First-principles data

YFeTeO6 (P-31c, No. 163) by r2SCAN+U → CBM effective mass 18.00 m_e